Computed values

r2SCAN+rVV10 run on Cl5IK6 [C2/m, #12] finished: energy above hull = 17 meV/atom, cohesive energy = 3.30 eV/atom, density = 2.30 g/cm³, formation energy with spin-orbit coupling = -2.169 eV/atom
r²SCAN run on InLa2O2 [I4/mmm, #139] finished: energy above hull = 20 meV/atom, cohesive energy = 5.85 eV/atom, density = 5.93 g/cm³
r2SCAN+rVV10 run on K3PmY2S6 [C2/m] (remark: 4f levels left out) finished: energy above hull = 2 meV/atom, density = 3.37 g/cm³
r2SCAN+U run on NiO3Pd [C2/c, #15] finished: energy above hull = 151 meV/atom, density = 6.29 g/cm³
r2SCAN+rVV10 run on Cl8SnY2 [C2/m, #12] finished: energy above hull = 57 meV/atom, cohesive energy = 4.30 eV/atom, density = 3.43 g/cm³, formation energy with spin-orbit coupling = -2.240 eV/atom
r2SCAN+rVV10 run on InGaTe3 [P21/c] finished: energy above hull = 37 meV/atom, cohesive energy = 3.00 eV/atom, density = 5.61 g/cm³, formation energy with spin-orbit coupling = -0.359 eV/atom
r²SCAN run on Be4BrH7 [Pmn21, #31] finished: energy above hull = 37 meV/atom, cohesive energy = 2.93 eV/atom, density = 1.67 g/cm³
r2SCAN+U run on MoO24P6Ta3 [R3, #146] finished: energy above hull = 0.0 meV/atom, density = 4.13 g/cm³, formation energy with spin-orbit coupling = -2.731 eV/atom
r²SCAN run on K2Mg(SeO4)2·6H2O [P21/c, #14] finished: energy above hull = 0.0 meV/atom, cohesive energy = 3.74 eV/atom, density = 2.40 g/cm³ [experiment: density 2.3645 g/cm³ (293 K)]
r2SCAN+U run on Li3Ni2O6Ru [C2/m, #12] finished: energy above hull = 0.0 meV/atom, density = 5.14 g/cm³
r2SCAN+rVV10 run on Ag2HgPdCl6 [P-1] finished: energy above hull = 37 meV/atom, cohesive energy = 2.64 eV/atom, density = 5.16 g/cm³, formation energy with spin-orbit coupling = -0.696 eV/atom
r2SCAN+U run on HO22P6Ra2V3 [P-1, #2] finished: energy above hull = 0.0 meV/atom, density = 4.26 g/cm³, formation energy with spin-orbit coupling = -2.679 eV/atom
r2SCAN+rVV10 run on C14H12Cl2Te2 [C2/c] finished: energy above hull = 191 meV/atom, cohesive energy = 4.79 eV/atom, density = 2.31 g/cm³, formation energy with spin-orbit coupling = -0.006 eV/atom
r2SCAN+rVV10 run on Br2I4K2Nb [C2/m, #12] finished: energy above hull = 3 meV/atom, cohesive energy = 3.15 eV/atom, density = 4.26 g/cm³, formation energy with spin-orbit coupling = -1.203 eV/atom
r2SCAN+rVV10 run on C17H12ClN3O5 [P-1, #2] finished: energy above hull = 397 meV/atom, cohesive energy = 5.11 eV/atom, density = 1.60 g/cm³
r2SCAN+rVV10 run on Rb3Te6TlU2 [C2/m, #12] finished: energy above hull = 12 meV/atom, cohesive energy = 3.73 eV/atom, density = 5.99 g/cm³, formation energy with spin-orbit coupling = -1.061 eV/atom
r²SCAN run on Na3Cr3SnSe8 [R-3m] finished: energy above hull = 2 meV/atom, cohesive energy = 3.46 eV/atom, density = 4.80 g/cm³, formation energy with spin-orbit coupling = -0.975 eV/atom
r²SCAN run on NbRuAs [F-43m] finished: energy above hull = 0.0 meV/atom, cohesive energy = 5.80 eV/atom, density = 8.54 g/cm³
r2SCAN+U run on Ni3(PO4)2 [Cmce] finished: energy above hull = 23 meV/atom, density = 4.83 g/cm³
r2SCAN+rVV10 run on AgNpPb2S5 [Cmc21, #36] finished: energy above hull = 70 meV/atom, cohesive energy = 4.17 eV/atom, density = 7.01 g/cm³, formation energy with spin-orbit coupling = -0.822 eV/atom
r2SCAN+U run on Cl3Cu3O3Te [P-1, #2] finished: energy above hull = 0.0 meV/atom, density = 4.49 g/cm³, formation energy with spin-orbit coupling = -0.896 eV/atom
r²SCAN run on K5H3S5O14 [C2/m] finished: energy above hull = 105 meV/atom, cohesive energy = 4.01 eV/atom, density = 2.26 g/cm³
r2SCAN+U run on Bi4Fe5O15Sr [P1, #1] finished: energy above hull = 37 meV/atom, density = 7.23 g/cm³, formation energy with spin-orbit coupling = -1.573 eV/atom
r2SCAN+rVV10 run on BaSb2Te4 [Cmcm, #63] finished: energy above hull = 67 meV/atom, cohesive energy = 3.18 eV/atom, density = 5.99 g/cm³, formation energy with spin-orbit coupling = -0.624 eV/atom
r2SCAN+rVV10 run on LaLiSnTe3 [P21/m, #11] finished: energy above hull = 64 meV/atom, cohesive energy = 3.92 eV/atom, density = 5.66 g/cm³, formation energy with spin-orbit coupling = -1.102 eV/atom
r²SCAN run on KLiO7P2Zn [Pmc21, #26] finished: energy above hull = 0.0 meV/atom, cohesive energy = 4.94 eV/atom, density = 2.95 g/cm³
r2SCAN+rVV10 run on Hg2MgS3 [Imm2, #44] finished: energy above hull = 54 meV/atom, cohesive energy = 2.76 eV/atom, density = 5.90 g/cm³, formation energy with spin-orbit coupling = -0.682 eV/atom
r2SCAN+rVV10 run on Cs2I6NaTl3 [C2/m, #12] finished: energy above hull = 53 meV/atom, cohesive energy = 2.69 eV/atom, density = 5.11 g/cm³, formation energy with spin-orbit coupling = -1.106 eV/atom
r2SCAN+rVV10 run on C11H14ClNO [P-1, #2] finished: energy above hull = 166 meV/atom, cohesive energy = 4.71 eV/atom, density = 1.41 g/cm³
r2SCAN+rVV10 run on Ba2Mg2Sb3 [C2/m, #12] finished: energy above hull = 0.0 meV/atom, cohesive energy = 3.39 eV/atom, density = 4.80 g/cm³, formation energy with spin-orbit coupling = -1.035 eV/atom
r2SCAN+rVV10 run on KMnScTe3 [Cmcm, #63] finished: energy above hull = 0.0 meV/atom, cohesive energy = 3.87 eV/atom, density = 4.70 g/cm³, formation energy with spin-orbit coupling = -1.173 eV/atom
r2SCAN+U run on Ag2CoF7Sc [Imma, #74] finished: energy above hull = 19 meV/atom, density = 4.88 g/cm³